CsHI₂ (space group C2/c); HSE; theoretical smallest direct gap 5.100 eV
C₃H₃N₇O₃ (space group P1̄); r2SCAN+D4; theoretical band gap 3.3 eV
Pm3̄n Mo₃Ga(100)/P4₁32 Mo₃Al₂C(100) interface; r2SCAN+rVV10; work of separation 4.81 J/m²; shortest distance across 2.19 Å; contact potential -0.24 eV
CdGaSbTe (space group R3m); AMSET without the carriers' screening of phonons (r2SCAN's bands fitted to HSE06's, with spin-orbit coupling); mobility of electrons at 300 K by AMSET 6337 cm²/(V s); peak power factor with electrons at 300 K by AMSET 7.3 μW/(cm K²); Seebeck coefficient with 10¹⁹ electrons per cm³ at 300 K by AMSET -45 μV/K; peak figure of merit with electrons at 300 K for an assumed lattice 0.19; mobility of electrons at 300 K by AMSET along the second-best axis 7915 cm²/(V s); rate at which polar phonons scatter electrons in the pure crystal at 300 K 5.1 per ps
InAs/AlSb on InAs0.9375P0.0625(001); HSE06 + SOC; electron barrier from the first layer into the second 1.331 eV; hole barrier from the first layer into the second -0.236 eV; theoretical first layer's gap 0.306 eV; theoretical second layer's gap 1.400 eV [experiment: the interface of AlSb with InAs: conduction band offset = 1.36 eV (in size, 298 K), valence band offset = 0.18 eV (AlSb's edge is the higher, (001) face)]
AlPO₄ (space group I4̄), hole carriers; r2SCAN + SOC (remark: The holes are so heavy that they may hop rather than move in bands, which the calculation assumes); Seebeck coefficient at 600 K (doping 1e+18 per cm³) 868 μV/K; Seebeck coefficient at 600 K (doping 1e+19 per cm³) 670 μV/K; Seebeck coefficient at 600 K (doping 1e+20 per cm³) 472 μV/K; Seebeck coefficient at 600 K (doping 1e+21 per cm³) 277 μV/K
YO (space group P-3m1); r2SCAN+rVV10; electron mass (in the ab plane) 0.89 m_e; electron mass (along c) 0.46 m_e
Zr₂NbCu (space group P4/mmm); r²SCAN; absorption of a small sphere in water (400 to 700 nm) 16 μm²/μm³; absorption of a small sphere in water (700 to 1350 nm) 4.3 μm²/μm³
PdZrTe₃ (space group P2₁/m); r2SCAN+rVV10; reflectance (450 nm) 39 %; reflectance (550 nm) 43 %; reflectance (633 nm) 39 %; reflectance (650 nm) 38 %
Ti6C2N (space group P42/mnm); r²SCAN; mean Bader charge (Ti) 1.15 e; mean Bader charge (C) -2.42 e; mean Bader charge (N) -2.06 e
Ti₂Ge₃ (space group Cmce); r²SCAN; resistivity times mean free path along worst axis 64.5 ×10⁻¹⁶ Ω m²
CaZn2As2 (space group P-3m1); HSE06 + SOC; undoped Seebeck coefficient (a, 600 K) -393 μV/K; undoped Seebeck coefficient (a, 900 K) -330 μV/K; undoped Seebeck coefficient (c, 600 K) 566 μV/K; undoped Seebeck coefficient (c, 900 K) 430 μV/K
Cd2P6O17 (space group P21/c); HSE; theoretical band gap 6.5 eV
SrNi₂Ir₃ (space group P6/mmm); r²SCAN; states at the Fermi level per eV per atom of its element (Sr 4d) 0.14; states at the Fermi level per eV per atom of its element (Ni 3d) 0.87; states at the Fermi level per eV per atom of its element (Ir 5d) 1.12
CdUF6 (space group Fm-3m); r2SCAN+U; energy above hull 89 meV/atom; density 4.50 g/cm³
AlOF (space group Pmmn); r2SCAN+rVV10; energy above hull 73 meV/atom; cohesive energy 6.03 eV/atom; density 3.52 g/cm³
Mg2NiPd (space group P4/mmm); r²SCAN; elastic constant (C11) 162 GPa; elastic constant (C12) 55.5 GPa; elastic constant (C13) 93.2 GPa; elastic constant (C33) 115 GPa; elastic constant (C44) 76.2 GPa; elastic constant (C66) 47.0 GPa
Pb₂ZnNiO₆ (space group R3); r2SCAN+U; volume 12 Å³/atom
Ca₂MgPt₃Si₄ (space group P4̄m2); r²SCAN; bulk modulus 117 GPa
Bi₃In₄S₁₀ (space group P1̄), Cl substituting for S, Wyck. 2i, x/a = 0.38, y/b = 0.46, z/c = 0.67; HSE (remark: further charges may be stable); transition level above valence band (+1/0) 1.58 eV; transition level below conduction band (+1/0) 0.00 eV
MgAu₂SiSe₄ (space group I4̄2m); r²SCAN; lowest optical phonon at the zone centre (negative if imaginary) -39.41 cm⁻¹
CuSbF₅ (space group C2/c); r2SCAN+rVV10; elastic constant (C44) 8.9 GPa; elastic constant (C55) 45.9 GPa; elastic constant (C66) 0.6 GPa; elastic constant (C15) 28.1 GPa; elastic constant (C25) -6.0 GPa; elastic constant (C35) -3.8 GPa
TiMoS3 (space group P21/m); r²SCAN; formation energy -1.2 eV/atom
BaNi₂As₂ (space group C2/c); r²SCAN; quadrupole coupling size (Ni) 10.8 MHz; highest NQR line (Ni) 6.18 MHz; field gradient Vzz (As) 6.60 ×10²¹ V/m²; field gradient's asymmetry (As) 0.67; quadrupole coupling size (As) 49.6 MHz; highest NQR line (As) 26.6 MHz
TlAtO₃ (space group R3m); r2SCAN shifted to the HSE06 gap + SOC; theoretical onset above band gap 0.01 eV; onset of direct absorption at 10 per μm 2.71 eV; direct absorption at 589 nm 5.0 per μm; efficiency of an ideal solar cell 0.5 μm thick by direct absorption 33.1 %
CoIn₂TeO₈ (space group Cmmm); r2SCAN+U; log moment slope with log volume 1.28; hydrostatic bulk modulus 158 GPa
C₁₈H₁₅AgN₄O₄ (space group P1̄), conduction electrons; HSE06 + SOC (remark: The electrons are so heavy that they may hop rather than move in bands, which the calculation assumes); highest power factor over relaxation time (300 K) 5.0 ×10¹⁰ W/(m K² s); highest power factor over relaxation time (600 K) 4.2 ×10¹⁰ W/(m K² s); highest power factor over relaxation time (900 K) 4.8 ×10¹⁰ W/(m K² s)
Sn₃STe₅ (space group P3m1); rVV10; lowest optical phonon at the zone centre (negative if imaginary) -36.65 cm⁻¹
Sr3SiO5 (space group P4/ncc); r²SCAN; bulk modulus 64 GPa
TiTe2 (space group Fd-3m); GGA-PBEsol; lowest optical phonon at the zone centre (negative if imaginary) 74.59 cm⁻¹
TiTaNbIr (space group F4̄3m); SevenNet-0 (machine-learned potential); volume 17 Å³/atom
V5Si3 (space group P63/mcm), dilute Fe solute; r²SCAN (remark: it replaces V); heat of solution at saturation 0.66 eV; change of volume -2.9 Å³ per solute atom; solute moment 1.9 μB